First-principles data

Q: What does r2SCAN meta-GGA give for TiW [Pmma]?
A: The magnetic moment is 0.00 μB/atom.